InGeSbO6 (No. 102), at 300 K by DFT (r2SCAN) → cubic forces at classical thermal displacements percent of harmonic 13, four phonon percent of heat carrying phonons scattering 3, tunnelling percent of conductivity 2
Y12Mn5C15 (No. 189) by DFT (r2SCAN) → net magnetic moment 0.08 μB per atom